DFT results

crystal; space group; method; net magnetic moment [μB/formula unit]
Ag15 Al1 Cd8 Ge7 Mg1 Se32; P1; HSEsol; 0.00